{"compound": "Hf1 In1 Pt2", "space_group": "P4/mmm, #123", "method": "DFT-HSE06", "volume of the conventional unit cell (Z = 1) [Å³]": 73.50, "volume per atom [Å³]": 18.38}
{"compound": "Bi2 Br1 Nd1 O4", "space_group": "P4/mmm, #123", "method": "DFT-PBE", "cell volume [Å³]": 149.8, "number of formula units Z": 1}
{"compound": "ordered GeTe₀.₅S₀.₅", "space_group": "Pm, #6", "method": "DFT-PBEsol", "cell volume (4 atoms) [Å³]": 95.17}
{"compound": "CaLaAuGa", "space_group": "P4/nmm", "method": "PET-OMat-S (machine-learned potential)", "unit cell volume (8 atoms) [Å³]": 208.0}